DFT results

Ge3 Sn1 in I-42d by DFT (r2SCAN) → unit cell volume 410.2 Å³, number of atoms in the cell 16
YCoGe in Pnma by DFT (r2SCAN) → unit cell volume 214.3 Å³, number of formula units Z 4, volume per atom 17.86 Å³
Ge2 Ir2 Pd1 Pt1 Si2 in Pm by MACE-MPA-0 (machine-learned potential) → unit cell volume 123.9 Å³, number of atoms in the cell 8, volume per atom 15.48 Å³
Cd2Ta2O7 (cadmium pyrotantalate) in Fd-3m by DFT (r2SCAN) → unit cell volume 1122 Å³, number of formula units Z 8
Ga1 Mn4 Mo1 in F-43m by DFT (r2SCAN) → unit cell volume 309.4 Å³, number of formula units Z 4
F4 K2 Mg1 in I4/mmm by PET-MAD-S 1.6 (machine-learned potential) → unit cell volume 205.3 Å³, number of atoms in the cell 14, volume per atom 14.67 Å³
Au2 Pt1 Y1 in I4/mmm by DFT-PBEsol → unit cell volume 145.5 Å³, number of atoms in the cell 8
Ru5 Ta1 in P-62m by DFT-PBEsol → unit cell volume 84.03 Å³, number of formula units Z 1
Cu2 In2 Mg1 S5 in Cm by r2SCAN+rVV10 → unit cell volume (Z = 2) 425.4 Å³
YZrO2 in P4/mmm by DFT (LDA) → unit cell volume 48.39 Å³, number of atoms in the cell 4, volume per atom 12.10 Å³
Al2 S1 Se1 in Pmn21 by MACE-MPA-0 (machine-learned potential) (remark: doubtful: it relaxed to a cell whose proportions differ from the given one's by over 8%) → unit cell volume (8 atoms) 201.3 Å³
Ni1 Ru2 in P-62m by vdW-DF2 → unit cell volume (Z = 2) 83.61 Å³, volume per atom 13.93 Å³
Br1 La1 Se1 in P21/c by r2SCAN+rVV10 → unit cell volume 384.8 Å³, number of formula units Z 4
HgTe (mercury telluride) in F-43m by r2SCAN+rVV10 → unit cell volume 278.3 Å³, number of atoms in the cell 8
Pb2Zn3S3Se2 in R3m by r2SCAN+rVV10+SOC → unit cell volume (hexagonal axes, 30 atoms) 762.9 Å³
rock-salt germanium carbide by DFT-PBEsol → unit cell volume 81.87 Å³, number of atoms in the cell 8, volume per atom 10.23 Å³
S2 Sb1 in P21 by r2SCAN+rVV10 → unit cell volume 577.2 Å³, number of formula units Z 8
CuZnS2O8 in C2/m by SevenNet-l3i5 (machine-learned potential) → unit cell volume 281.0 Å³, number of formula units Z 2
Ag4CuAuV2Te8 in I-4m2 by DFT-PBEsol → unit cell volume 937.9 Å³, number of formula units Z 2
N2 Sr2 Zn1 in I4/mmm by DFT-PBEsol → unit cell volume 185.0 Å³, number of formula units Z 2
Ge1 Ni3 Pt3 Si2 in I-4m2 by DFT (r2SCAN) → unit cell volume (18 atoms) 258.2 Å³, volume per atom 14.35 Å³
Ag1 Cs2 I6 Y1 in P4/mmm by DFT (r2SCAN) → unit cell volume (Z = 1) 456.5 Å³, volume per atom 45.65 Å³
Li2ZrCl6 (lithium zirconium chloride) in R-3 by r2SCAN+rVV10 → unit cell volume (hexagonal axes, Z = 3) 602.6 Å³, volume per atom 22.32 Å³
SiO2 (silica) in Pccn by PET-OMat-S+D3(BJ) (machine-learned potential) → unit cell volume (Z = 8) 330.5 Å³
Al1 Ga1 P2 in P3m1 by PET-OMat-S+D3(BJ) (machine-learned potential) → unit cell volume 242.8 Å³, number of formula units Z 3, volume per atom 20.23 Å³
RbK3Br4 in Pm-3m by DFT-PBE → unit cell volume (8 atoms) 313.4 Å³
Hg5Se2Te3 in R3m by DFT-PBEsol → unit cell volume (hexagonal axes) 965.6 Å³, number of formula units Z 3
Al2 Fe1 Mn1 Pd2 Ti2 in P-4m2 by DFT-PBEsol → unit cell volume (Z = 1) 106.9 Å³, volume per atom 13.36 Å³
As1 B1 Ga1 N1 in R3m by DFT-PBEsol → unit cell volume (hexagonal axes) 152.6 Å³, number of formula units Z 3
ZnNiP in I4/mmm by DFT (r2SCAN) → unit cell volume (Z = 4) 156.1 Å³
As2 Cu5 O10 in P-1 by hybrid DFT (HSE06) → unit cell volume 201.8 Å³, number of atoms in the cell 17
Ca1 Cu1 in Pm-3m by DFT (r2SCAN) → unit cell volume 44.02 Å³, number of formula units Z 1, volume per atom 22.01 Å³